Simulation summary

SrCs2F4 (space group I4/mmm), -0.5% biaxial strain in the (001) plane
functional: HISS+SOC
remark: without LO-TO splitting
highest zone-center phonon: 376 cm-1